With r2SCAN, we obtain for CsLaZnTe3 (space group Cmcm) a ΔEf of -1.38 eV atom⁻¹.